We ran PBE on Pb₃SSe₂ (P3̄m1) and found that its volume of the conventional unit cell (6 atoms) is 173.5 Å³.
We ran PET-OMAD-S (machine-learned potential) on Zn₂LaSi₂ (zinc lanthanum silicide) (P4/mmm) and found that its unit cell volume is 89.98 Å³ and its number of formula units Z is 1.
When Sr₂AlSbO₆ (I4/mmm) is calculated with r2SCAN, the cell volume is 470.8 Å³ and the number of atoms in the cell is 40.
We ran r2SCAN on NaAlSi₂P₄ (I4̄) and found that its cell volume V (Z = 2) is 329.1 Å³.
When HfZrTi₂O₈ (hafnium zirconium titanium oxide) (I4̄m2) is calculated with PBEsol, the unit cell volume is 290.1 Å³ and the number of formula units Z is 2.
When WAs2 (C2/m) is calculated with PBEsol, the unit cell volume is 200.8 Å³, the number of atoms in the cell is 12 and the volume per atom is 16.74 Å³.
We ran r2SCAN on L12 PtCu₃ and found that its unit cell volume is 50.03 Å³, its number of formula units Z is 1 and its volume per atom is 12.51 Å³.
We ran PBEsol on Y₃Sn₃Ge (yttrium tin germanide) (Cmcm) and found that its unit cell volume is 705.8 Å³ and its number of atoms in the cell is 28.
We ran GFN1-xTB (tight binding) on the Nb-Cr compound Nb₁₀Cr (C2/m) and found that its volume of the unit cell (Z = 2) is 399.6 Å³.
When LaSeCl (Pnma) is calculated with r2SCAN+rVV10, the unit-cell volume is 300.8 Å³ and the number of formula units Z is 4.
We ran AM05 on ordered Mg₀.₇₅Zn₀.₂₅S₀.₂₅Se₀.₂₅Te₀.₅ (Pm) and found that its unit cell volume is 225.7 Å³ and its number of atoms in the cell is 8.
When B₂NAs (P4̄m2) is calculated with GFN1-xTB (tight binding), the conventional cell volume is 38.25 Å³ and the number of atoms in the cell is 4.
We ran LDA on InGaAlP₃ (indium gallium aluminum phosphide) (P3m1) and found that its volume of the conventional unit cell (Z = 1) is 128.9 Å³.
When the Co-Ag-Sn compound Co₂AgSn₄ (R3̄m) is calculated with HSE06, the unit-cell volume (hexagonal axes, 21 atoms) is 406.9 Å³.
We ran r2SCAN on TlPbGaF6 (P3) and found that its unit-cell volume (9 atoms) is 141.0 Å³ and its volume per atom is 15.67 Å³.
When WCrMo (Fmm2) is calculated with HSE06, the conventional cell volume is 170.7 Å³ and the number of atoms in the cell is 12.
We ran PET-MAD-S 1.6+D3(BJ) (machine-learned potential) on ordered In₀.₅Al₀.₅P₀.₂₅As₀.₇₅ (Cm) and found that its unit-cell volume (16 atoms) is 391.4 Å³ and its volume per atom is 24.46 Å³.
We ran r2SCAN on ordered Ca₂AsCl₀.₅I₀.₅ (R3̄m) and found that its cell volume V (hexagonal axes, 24 atoms) is 691.0 Å³.
We ran r2SCAN+rVV10 on Ca₂MgMn₆P₆ (calcium magnesium manganese phosphide) (R3̄) and found that its unit cell volume (hexagonal axes, Z = 3) is 837.0 Å³ and its volume per atom is 18.60 Å³.
We ran r2SCAN+rVV10 on CdBr₂Cl₃ (P1) and found that its volume of the conventional unit cell (24 atoms) is 670.1 Å³.
When the Ag-Zn-Al compound AgZn₅Al₆ (Cmmm) is calculated with r2SCAN, the unit cell volume is 373.7 Å³ and the number of atoms in the cell is 24.
We ran BEEF-vdW on NbAsS (Immm) and found that its unit-cell volume is 215.2 Å³ and its number of atoms in the cell is 12.
We ran rVV10 on ordered Sn₀.₈Ge₀.₂S₀.₈Se₁.₂ (Cm) and found that its unit cell volume is 752.5 Å³ and its number of atoms in the cell is 30.
When Cu₂PbZrTe₄ (copper lead zirconium telluride) (Pm) is calculated with PET-OMat-S (machine-learned potential), the unit cell volume (Z = 1) is 223.9 Å³.